BaIr2As2 (I4/mmm) by r2SCAN → unit cell volume 215.0 Å³, number of atoms in the cell 10, volume per atom 21.50 Å³
Fe2ZrO5 (Cmcm, #63) by r2SCAN+U → unit cell volume (Z = 4) 397.4 Å³, volume per atom 12.42 Å³
BaPbSrCaTe4 (P2/m, #10) by TM → unit cell volume 292.3 Å³, number of atoms in the cell 8
ordered In0.6Al0.2Ga0.2P0.6As0.4 (Cm, #8) by PBEsol → unit cell volume (20 atoms) 494.4 Å³